First-principles data

compound & symmetry & theory & remark & magnetic moment [μB per formula unit] \\
\hline
MnRh2NiAl4 & Cmmm & PBE & another spin order may be lower & 0.97 \\
Ti4VS8 & R-3m & r2SCAN & - & 1.01 \\
PuSi (plutonium monosilicide) & Pnma & PBEsol+SOC & - & 5.15 \\
YZr2Te3 & Imm2 & r²SCAN+rVV10 & the magnetic order is undecided & 0.55 \\